DFT results

Sr2CuAsN in P21/m by r2SCAN → N 2p orbital occupancy per atom 4.7, centroid of the occupied N 2p PDOS (E_F = 0) -1.61 eV
Lu2Pt2O7 in Fd-3m by TASK → calculated E_g^dir − E_g (TASK) 0.42 eV
monoclinic GdCrCl6 in C2 by r²SCAN+U+rVV10 → hull distance 52 meV/atom, ρ 3.35 g/cm3
tetragonal ZrRh2Au in P4/mmm, keeping the ZrRh2Cu lattice by rev-vdW-DF2 → lowest optical-branch frequency at the BZ center (negative for an imaginary mode) 145.6 cm-1
Bi (0001) bonded to Sc-terminated ScB2 (0001) by r²SCAN+rVV10 → work of separation 1.30 J m-2, wetting angle θ 0 °, interlayer distance at the interface 2.54 angstrom
tetragonal SrFeNiP2 in I-4m2 by r2SCAN → density of states at the Fermi level 0.39 per eV per atom
monoclinic Rb4AuI2Br in P2/m by r²SCAN+rVV10 shifted to the HSE06 gap → direct absorption onset at α = 1 μm⁻¹ 3.94 eV, calculated offset of the absorption onset above the band gap 0.01 eV, direct absorption onset at α = 10 μm⁻¹ 4.12 eV, direct absorption coefficient at 589 nm 0.00 per μm, photovoltaic efficiency limit of a 0.5 μm film from direct optical transitions 0.1 %
tetragonal Ta4CoSi in I422 by r2SCAN → modulus of the cobalt nuclear quadrupole coupling e²Qq/h 17.8 MHz, highest Co NQR frequency 3.81 MHz, Si-site V_zz 1.52 ×10²¹ V/m², η of the EFG at Si 0.00
orthorhombic BaCuTiSe3 in Cmcm by HSE06 → calculated min. direct gap 1.65 eV
ThSi2-type YSi2 in I41/amd by r2SCAN → unscreened Drude plasma frequency ħω_p 5.61 eV, minimum unscreened ħω_p over polarizations 5.19 eV, lowest plasmon energy ħω_pl 15.90 eV, −ε′/ε″ (633 nm) 0.57, solar absorptance of an opaque sample 32 %, T_vis of a 10 nm film 22 %
Rb2PbNb2O7 in Imm2 by r2SCAN → non-SOC r2SCAN band gap 3.05 eV
Rb2Al2O(BO3)2 in P21/c by r2SCAN → elastic tensor component C44 27.5 GPa, elastic tensor component C55 15.7 GPa, elastic tensor component C66 19.3 GPa, elastic tensor component C15 13.5 GPa, elastic tensor component C25 -2.1 GPa, elastic tensor component C35 8.8 GPa
Zr2Zn3Ga in R-3m, (11-23) surface by r2SCAN → work function φ 3.96 eV
MoTeSe on MoSSe by r²SCAN+rVV10 → adhesion energy 17.50 meV/Å², van der Waals gap 3.526 angstrom, interface dipole potential step 0.038 eV
monoclinic C2H8AuBrN4S2 in C2/c by r²SCAN+rVV10 shifted to the HSE06 gap → long-wavelength refractive index 1.94, ion-clamped dielectric constant 3.78, refractive index at 589 nm 2.01, Δn (long-wavelength limit) 0.280, Δn at 589 nm 0.321, Abbe coefficient 18
orthorhombic Ag4Si in Cmmm by r2SCAN → volume 17.8 Å^3/atom
hexagonal YIrZn in P-62m by r2SCAN → heat of formation -0.73 eV atom⁻¹
BaIr2Ge2 in I4/mmm by r2SCAN → mean Ba Bader volume 25.7 Å³, mean Ir Bader volume 21.7 Å³, mean Ge Bader volume 18.8 Å³
VCo2B4 in Immm by r²SCAN+rVV10 → ρ 6.58 g/cm3, energy relative to competing phases -4 meV/atom, cohesion energy 6.26 eV atom⁻¹, DOS(E_F) 0.30 per eV per atom
MnCl3 in R-3 by LDA → largest on-site spin moment 3.949 μ_B
RbBiMnCl6 in P-31c by r²SCAN+U+rVV10 shifted to the HSE06 gap → direct absorption onset at α = 1 μm⁻¹ 4.80 eV, calculated offset of the absorption onset above the band gap 0.03 eV, direct absorption onset at α = 10 μm⁻¹ 5.04 eV, direct absorption coefficient at 589 nm 0.00 per μm, photovoltaic efficiency limit of a 0.5 μm film from direct optical transitions 0.0 %
cubic GaV4Te4Se4 in F-43m by r2SCAN → magnetic moment at the V site 1.32 μ_B, magnetic moment at the Te site -0.08 μ_B, magnetic moment at the Se site -0.13 μ_B
Ta4WMn in P4/mmm by r2SCAN → R at λ = 450 nm 57 %, R at λ = 550 nm 58 %, R at λ = 633 nm 57 %, R at λ = 650 nm 57 %
Ba2Au6GaSi in Fm-3m by r2SCAN → density of states at the Fermi level 0.25 per eV per atom
triclinic MnC12N4H8Se2Cl2 in P-1 by r²SCAN+rVV10 → vibrational contribution to the free energy at 50 K 172 meV/atom, vibrational contribution to the free energy at 100 K 171 meV/atom, vibrational contribution to the free energy at 200 K 163 meV/atom, vibrational contribution to the free energy at 298 K 152 meV/atom, vibrational contribution to the free energy at 600 K 93 meV/atom, vibrational contribution to the free energy at 1000 K -25 meV/atom
orthorhombic Ag5VO4F2 in Amm2 by r2SCAN (remark: elastically unstable) → ρ 6.69 g/cm3
bilayer with ZrSe2 on top of PtSTe by r²SCAN+rVV10 with HSE06 band edges (remark: unreliable, as it has next to no gap) → E_c(ZrSe2) - E_c(PtSTe) -0.955 eV
monoclinic CdSeO4·H2O in P21/c, positive charge carriers (holes) by HSE06 + SOC → Seebeck coefficient (1e+18 cm⁻³ doping, 600 K) 720 uV/K, Seebeck coefficient (1e+19 cm⁻³ doping, 600 K) 522 uV/K, Seebeck coefficient (1e+20 cm⁻³ doping, 600 K) 325 uV/K, Seebeck coefficient (1e+21 cm⁻³ doping, 600 K) 140 uV/K
trigonal GaCr3S6 in P3m1 by r2SCAN → elastic tensor component C11 140 GPa, elastic tensor component C12 50.2 GPa, elastic tensor component C13 42.1 GPa, elastic tensor component C33 135 GPa, elastic tensor component C44 35.9 GPa, elastic tensor component C14 -7.4 GPa
orthorhombic KAgNpS3 in Cmcm by r2SCAN → magnetic moment at the Np site 3.00 μ_B
hexagonal Zr2SnN in P63/mmc by r2SCAN → net spin moment 0.00 Bohr magnetons per atom
tetragonal Ag5ZnGa8 in I-4 by r2SCAN → ρλ figure of merit along the worst transport axis 20.0 ×10⁻¹⁶ Ω m²